Computed values

Formula, Symmetry, Functional, Result
Sn2GaCa2, No. 127, r²SCAN, permittivity at 633 nm (ε1) -0.21; permittivity at 633 nm (ε2) 19
ThAgCsS3, No. 63, r2SCAN+rVV10, energy above hull 0.0 meV/atom; cohesive energy 4.92 eV/atom; density 5.55 g/cm³; formation energy with spin-orbit coupling -1.662 eV/atom